Electrons in SrIrIn4 in Pmma was studied in HSE06+SOC, where its Seebeck coefficient S at T = 600 K and doping concentration 1e+18 cm⁻³ equals 3 μV K⁻¹, its Seebeck coefficient S at T = 600 K and doping concentration 1e+19 cm⁻³ equals 3 μV K⁻¹, its Seebeck coefficient S at T = 600 K and doping concentration 1e+20 cm⁻³ equals 4 μV K⁻¹ and its Seebeck coefficient S at T = 600 K and doping concentration 1e+21 cm⁻³ equals 5 μV K⁻¹.
Within HSE06+SOC, electrons in M-type yttrium orthotantalate is found to have a Seebeck coefficient S at T = 600 K and doping concentration 1e+18 cm⁻³ of -724 μV K⁻¹, a Seebeck coefficient S at T = 600 K and doping concentration 1e+19 cm⁻³ of -526 μV K⁻¹, a Seebeck coefficient S at T = 600 K and doping concentration 1e+20 cm⁻³ of -329 μV K⁻¹ and a Seebeck coefficient S at T = 600 K and doping concentration 1e+21 cm⁻³ of -146 μV K⁻¹.
Holes in sodium indium double tungstate in No. 13 was studied in HSE06+SOC, where its Seebeck coefficient S at T = 600 K and doping concentration 1e+18 cm⁻³ equals 775 μV K⁻¹, its Seebeck coefficient S at T = 600 K and doping concentration 1e+19 cm⁻³ equals 576 μV K⁻¹, its Seebeck coefficient S at T = 600 K and doping concentration 1e+20 cm⁻³ equals 378 μV K⁻¹ and its Seebeck coefficient S at T = 600 K and doping concentration 1e+21 cm⁻³ equals 183 μV K⁻¹.
Holes in Ba5Cd2Sb4O2 in No. 12 was studied in HSE06+SOC, where its Seebeck coefficient S at T = 600 K and doping concentration 1e+18 cm⁻³ equals 58 μV K⁻¹, its Seebeck coefficient S at T = 600 K and doping concentration 1e+19 cm⁻³ equals 319 μV K⁻¹, its Seebeck coefficient S at T = 600 K and doping concentration 1e+20 cm⁻³ equals 162 μV K⁻¹ and its Seebeck coefficient S at T = 600 K and doping concentration 1e+21 cm⁻³ equals 52 μV K⁻¹.
Holes in Cu2InGaTe4 in No. 121 was studied in HSE06+SOC, where its Seebeck coefficient S at T = 600 K and doping concentration 1e+18 cm⁻³ equals 516 μV K⁻¹, its Seebeck coefficient S at T = 600 K and doping concentration 1e+19 cm⁻³ equals 330 μV K⁻¹, its Seebeck coefficient S at T = 600 K and doping concentration 1e+20 cm⁻³ equals 155 μV K⁻¹ and its Seebeck coefficient S at T = 600 K and doping concentration 1e+21 cm⁻³ equals 56 μV K⁻¹.
Holes in Zn4Se3S in No. 160 was studied in HSE06+SOC, where its Seebeck coefficient S at T = 600 K and doping concentration 1e+18 cm⁻³ equals 554 μV K⁻¹, its Seebeck coefficient S at T = 600 K and doping concentration 1e+19 cm⁻³ equals 359 μV K⁻¹, its Seebeck coefficient S at T = 600 K and doping concentration 1e+20 cm⁻³ equals 183 μV K⁻¹ and its Seebeck coefficient S at T = 600 K and doping concentration 1e+21 cm⁻³ equals 76 μV K⁻¹.
Within HSE06+SOC, holes in SiTeS in No. 14 is found to have a Seebeck coefficient S at T = 600 K and doping concentration 1e+18 cm⁻³ of 761 μV K⁻¹, a Seebeck coefficient S at T = 600 K and doping concentration 1e+19 cm⁻³ of 562 μV K⁻¹, a Seebeck coefficient S at T = 600 K and doping concentration 1e+20 cm⁻³ of 365 μV K⁻¹ and a Seebeck coefficient S at T = 600 K and doping concentration 1e+21 cm⁻³ of 172 μV K⁻¹.
Electrons in TaNiAs in No. 62 was studied in r²SCAN+SOC (remark: The undoped crystal's own electrons and holes change the coefficient by 10 μV/K or more up to 10²⁰ per cm³ at 300 K, up to 10²¹ at 600 K and up to 10²¹ at 900 K, and the second set's often at heavier doping and lower temperature too. Those values, of which some even have their sign reversed, hang on the overlap, and on giving electrons and holes the same relaxation time. r2SCAN can close a real gap. HSE06 gives these bands no gap), where its Seebeck coefficient S at T = 600 K and doping concentration 1e+18 cm⁻³ equals 22 μV K⁻¹, its Seebeck coefficient S at T = 600 K and doping concentration 1e+19 cm⁻³ equals 20 μV K⁻¹, its Seebeck coefficient S at T = 600 K and doping concentration 1e+20 cm⁻³ equals 9 μV K⁻¹ and its Seebeck coefficient S at T = 600 K and doping concentration 1e+21 cm⁻³ equals -66 μV K⁻¹.
Within HSE06+SOC, holes in Bi2GeS4 in R-3m is found to have a Seebeck coefficient S at T = 600 K and doping concentration 1e+18 cm⁻³ of 688 μV K⁻¹, a Seebeck coefficient S at T = 600 K and doping concentration 1e+19 cm⁻³ of 498 μV K⁻¹, a Seebeck coefficient S at T = 600 K and doping concentration 1e+20 cm⁻³ of 306 μV K⁻¹ and a Seebeck coefficient S at T = 600 K and doping concentration 1e+21 cm⁻³ of 141 μV K⁻¹.
Holes in sillimanite (Al2SiO5) was studied in r²SCAN+SOC, where its Seebeck coefficient S at T = 600 K and doping concentration 1e+18 cm⁻³ equals 807 μV K⁻¹, its Seebeck coefficient S at T = 600 K and doping concentration 1e+19 cm⁻³ equals 608 μV K⁻¹, its Seebeck coefficient S at T = 600 K and doping concentration 1e+20 cm⁻³ equals 410 μV K⁻¹ and its Seebeck coefficient S at T = 600 K and doping concentration 1e+21 cm⁻³ equals 216 μV K⁻¹.
Within r²SCAN+SOC, holes in BiInAl2S6 in No. 15 is found to have a Seebeck coefficient S at T = 600 K and doping concentration 1e+18 cm⁻³ of 615 μV K⁻¹, a Seebeck coefficient S at T = 600 K and doping concentration 1e+19 cm⁻³ of 418 μV K⁻¹, a Seebeck coefficient S at T = 600 K and doping concentration 1e+20 cm⁻³ of 227 μV K⁻¹ and a Seebeck coefficient S at T = 600 K and doping concentration 1e+21 cm⁻³ of 77 μV K⁻¹.
Holes in Sr2PtHfO6 in No. 12 was studied in HSE06+SOC, where its Seebeck coefficient S at T = 600 K and doping concentration 1e+18 cm⁻³ equals 800 μV K⁻¹, its Seebeck coefficient S at T = 600 K and doping concentration 1e+19 cm⁻³ equals 602 μV K⁻¹, its Seebeck coefficient S at T = 600 K and doping concentration 1e+20 cm⁻³ equals 404 μV K⁻¹ and its Seebeck coefficient S at T = 600 K and doping concentration 1e+21 cm⁻³ equals 207 μV K⁻¹.
Holes in Ba2ZnF6 in No. 64 was studied in HSE06+SOC (remark: The holes are so heavy that they may hop rather than move in bands, which the calculation assumes), where its Seebeck coefficient S at T = 600 K and doping concentration 1e+18 cm⁻³ equals 826 μV K⁻¹, its Seebeck coefficient S at T = 600 K and doping concentration 1e+19 cm⁻³ equals 627 μV K⁻¹, its Seebeck coefficient S at T = 600 K and doping concentration 1e+20 cm⁻³ equals 428 μV K⁻¹ and its Seebeck coefficient S at T = 600 K and doping concentration 1e+21 cm⁻³ equals 228 μV K⁻¹.
Within r²SCAN+SOC, electrons in SmMgGa in No. 189 (remark: The undoped crystal's own electrons and holes change the coefficient by 10 μV/K or more up to 10²¹ per cm³ at 300 K, up to 10²¹ at 600 K and up to 10²¹ at 900 K, and the second set's often at heavier doping and lower temperature too. Those values hang on the overlap, and on giving electrons and holes the same relaxation time. r2SCAN can close a real gap. In the DFT code and without spin-orbit coupling, HSE06 gives these bands no gap) is found to have a Seebeck coefficient S at T = 600 K and doping concentration 1e+18 cm⁻³ of -37 μV K⁻¹, a Seebeck coefficient S at T = 600 K and doping concentration 1e+19 cm⁻³ of -38 μV K⁻¹, a Seebeck coefficient S at T = 600 K and doping concentration 1e+20 cm⁻³ of -44 μV K⁻¹ and a Seebeck coefficient S at T = 600 K and doping concentration 1e+21 cm⁻³ of -61 μV K⁻¹.
Within HSE06+SOC, electrons in MgHgTe2 in No. 31 is found to have a Seebeck coefficient S at T = 600 K and doping concentration 1e+18 cm⁻³ of -310 μV K⁻¹, a Seebeck coefficient S at T = 600 K and doping concentration 1e+19 cm⁻³ of -137 μV K⁻¹ and a Seebeck coefficient S at T = 600 K and doping concentration 1e+20 cm⁻³ of -45 μV K⁻¹.
Within r²SCAN+SOC, electrons in BaSb2O6 in P-31m is found to have a Seebeck coefficient S at T = 600 K and doping concentration 1e+18 cm⁻³ of -481 μV K⁻¹, a Seebeck coefficient S at T = 600 K and doping concentration 1e+19 cm⁻³ of -286 μV K⁻¹ and a Seebeck coefficient S at T = 600 K and doping concentration 1e+20 cm⁻³ of -116 μV K⁻¹.
Within HSE06+SOC, holes in K4P3 in No. 63 is found to have a Seebeck coefficient S at T = 600 K and doping concentration 1e+18 cm⁻³ of 0 μV K⁻¹, a Seebeck coefficient S at T = 600 K and doping concentration 1e+19 cm⁻³ of 0 μV K⁻¹ and a Seebeck coefficient S at T = 600 K and doping concentration 1e+21 cm⁻³ of -5 μV K⁻¹.
Holes in CaSnSeS in No. 25 was studied in HSE06+SOC, where its Seebeck coefficient S at T = 600 K and doping concentration 1e+18 cm⁻³ equals 130 μV K⁻¹, its Seebeck coefficient S at T = 600 K and doping concentration 1e+19 cm⁻³ equals 166 μV K⁻¹ and its Seebeck coefficient S at T = 600 K and doping concentration 1e+20 cm⁻³ equals 72 μV K⁻¹.
Electrons in CuScSeS in C2/m was studied in r²SCAN+SOC (remark: The undoped crystal's own electrons and holes change the coefficient by 10 μV/K or more up to 10¹⁸ per cm³ at 900 K, and the second set's often at heavier doping and lower temperature too. Those values hang on the gap, and on giving electrons and holes the same relaxation time. r2SCAN usually makes a gap too narrow. HSE06 gives these bands a gap of 1.63 eV), where its Seebeck coefficient S at T = 600 K and doping concentration 1e+18 cm⁻³ equals -684 μV K⁻¹, its Seebeck coefficient S at T = 600 K and doping concentration 1e+19 cm⁻³ equals -486 μV K⁻¹, its Seebeck coefficient S at T = 600 K and doping concentration 1e+20 cm⁻³ equals -290 μV K⁻¹ and its Seebeck coefficient S at T = 600 K and doping concentration 1e+21 cm⁻³ equals -117 μV K⁻¹.
Electrons in InSbSe in Cm was studied in HSE06+SOC, where its Seebeck coefficient S at T = 600 K and doping concentration 1e+18 cm⁻³ equals -423 μV K⁻¹, its Seebeck coefficient S at T = 600 K and doping concentration 1e+19 cm⁻³ equals -233 μV K⁻¹ and its Seebeck coefficient S at T = 600 K and doping concentration 1e+20 cm⁻³ equals -107 μV K⁻¹.
Electrons in Ba2Ca3Bi4 in No. 14 was studied in r²SCAN+SOC (remark: The undoped crystal's own electrons and holes change the coefficient by 10 μV/K or more up to 10¹⁸ per cm³ at 300 K, up to 10²⁰ at 600 K and up to 10²⁰ at 900 K, and the second set's often at heavier doping and lower temperature too. Those values, of which some even have their sign reversed, hang on the gap, and on giving electrons and holes the same relaxation time. r2SCAN usually makes a gap too narrow. HSE06 gives these bands a gap of 0.31 eV), where its Seebeck coefficient S at T = 600 K and doping concentration 1e+18 cm⁻³ equals 149 μV K⁻¹, its Seebeck coefficient S at T = 600 K and doping concentration 1e+19 cm⁻³ equals 80 μV K⁻¹, its Seebeck coefficient S at T = 600 K and doping concentration 1e+20 cm⁻³ equals -250 μV K⁻¹ and its Seebeck coefficient S at T = 600 K and doping concentration 1e+21 cm⁻³ equals -133 μV K⁻¹.
Electrons in AgTiF5 in Immm was studied in r²SCAN+SOC, where its Seebeck coefficient S at T = 600 K and doping concentration 1e+18 cm⁻³ equals -775 μV K⁻¹, its Seebeck coefficient S at T = 600 K and doping concentration 1e+19 cm⁻³ equals -577 μV K⁻¹, its Seebeck coefficient S at T = 600 K and doping concentration 1e+20 cm⁻³ equals -379 μV K⁻¹ and its Seebeck coefficient S at T = 600 K and doping concentration 1e+21 cm⁻³ equals -188 μV K⁻¹.
Within r²SCAN+SOC, holes in GeB4O7 in No. 31 is found to have a Seebeck coefficient S at T = 600 K and doping concentration 1e+18 cm⁻³ of 708 μV K⁻¹, a Seebeck coefficient S at T = 600 K and doping concentration 1e+19 cm⁻³ of 510 μV K⁻¹, a Seebeck coefficient S at T = 600 K and doping concentration 1e+20 cm⁻³ of 318 μV K⁻¹ and a Seebeck coefficient S at T = 600 K and doping concentration 1e+21 cm⁻³ of 159 μV K⁻¹.
Holes in sodium trithiophosphate in No. 36 was studied in HSE06+SOC (remark: The holes are so heavy that they may hop rather than move in bands, which the calculation assumes), where its Seebeck coefficient S at T = 600 K and doping concentration 1e+18 cm⁻³ equals 786 μV K⁻¹, its Seebeck coefficient S at T = 600 K and doping concentration 1e+19 cm⁻³ equals 588 μV K⁻¹, its Seebeck coefficient S at T = 600 K and doping concentration 1e+20 cm⁻³ equals 390 μV K⁻¹ and its Seebeck coefficient S at T = 600 K and doping concentration 1e+21 cm⁻³ equals 195 μV K⁻¹.
Holes in Ga4Se3S in P63mc was studied in HSE06+SOC, where its Seebeck coefficient S at T = 600 K and doping concentration 1e+18 cm⁻³ equals 554 μV K⁻¹, its Seebeck coefficient S at T = 600 K and doping concentration 1e+19 cm⁻³ equals 356 μV K⁻¹ and its Seebeck coefficient S at T = 600 K and doping concentration 1e+20 cm⁻³ equals 160 μV K⁻¹.
Within r²SCAN+SOC, electrons in monoclinic Li2SnO3 in C2/c is found to have a Seebeck coefficient S at T = 600 K and doping concentration 1e+18 cm⁻³ of -482 μV K⁻¹, a Seebeck coefficient S at T = 600 K and doping concentration 1e+19 cm⁻³ of -287 μV K⁻¹ and a Seebeck coefficient S at T = 600 K and doping concentration 1e+20 cm⁻³ of -117 μV K⁻¹.
Holes in SrSnSi3O9 in No. 188 was studied in r²SCAN+SOC, where its Seebeck coefficient S at T = 600 K and doping concentration 1e+18 cm⁻³ equals 763 μV K⁻¹, its Seebeck coefficient S at T = 600 K and doping concentration 1e+19 cm⁻³ equals 564 μV K⁻¹, its Seebeck coefficient S at T = 600 K and doping concentration 1e+20 cm⁻³ equals 366 μV K⁻¹ and its Seebeck coefficient S at T = 600 K and doping concentration 1e+21 cm⁻³ equals 167 μV K⁻¹.
Holes in KAsOF4 in No. 14 was studied in r²SCAN+SOC (remark: The holes are so heavy that they may hop rather than move in bands, which the calculation assumes), where its Seebeck coefficient S at T = 600 K and doping concentration 1e+18 cm⁻³ equals 797 μV K⁻¹, its Seebeck coefficient S at T = 600 K and doping concentration 1e+19 cm⁻³ equals 599 μV K⁻¹, its Seebeck coefficient S at T = 600 K and doping concentration 1e+20 cm⁻³ equals 400 μV K⁻¹ and its Seebeck coefficient S at T = 600 K and doping concentration 1e+21 cm⁻³ equals 198 μV K⁻¹.
Holes in RbCdZrF7 in No. 63 was studied in r²SCAN+SOC (remark: The holes are so heavy that they may hop rather than move in bands, which the calculation assumes), where its Seebeck coefficient S at T = 600 K and doping concentration 1e+18 cm⁻³ equals 811 μV K⁻¹, its Seebeck coefficient S at T = 600 K and doping concentration 1e+19 cm⁻³ equals 613 μV K⁻¹, its Seebeck coefficient S at T = 600 K and doping concentration 1e+20 cm⁻³ equals 414 μV K⁻¹ and its Seebeck coefficient S at T = 600 K and doping concentration 1e+21 cm⁻³ equals 210 μV K⁻¹.
Electrons in Ba3Sc2MoO9 in No. 164 was studied in r²SCAN+SOC, where its Seebeck coefficient S at T = 600 K and doping concentration 1e+18 cm⁻³ equals -761 μV K⁻¹, its Seebeck coefficient S at T = 600 K and doping concentration 1e+19 cm⁻³ equals -562 μV K⁻¹, its Seebeck coefficient S at T = 600 K and doping concentration 1e+20 cm⁻³ equals -364 μV K⁻¹ and its Seebeck coefficient S at T = 600 K and doping concentration 1e+21 cm⁻³ equals -168 μV K⁻¹.
Electrons in NaBS2O8 in P2/c was studied in r²SCAN+SOC, where its Seebeck coefficient S at T = 600 K and doping concentration 1e+18 cm⁻³ equals -516 μV K⁻¹, its Seebeck coefficient S at T = 600 K and doping concentration 1e+19 cm⁻³ equals -319 μV K⁻¹ and its Seebeck coefficient S at T = 600 K and doping concentration 1e+20 cm⁻³ equals -141 μV K⁻¹.
Holes in rock-salt rubidium chloride was studied in HSE06+SOC, where its Seebeck coefficient S at T = 600 K and doping concentration 1e+18 cm⁻³ equals 856 μV K⁻¹, its Seebeck coefficient S at T = 600 K and doping concentration 1e+19 cm⁻³ equals 658 μV K⁻¹, its Seebeck coefficient S at T = 600 K and doping concentration 1e+20 cm⁻³ equals 460 μV K⁻¹ and its Seebeck coefficient S at T = 600 K and doping concentration 1e+21 cm⁻³ equals 268 μV K⁻¹.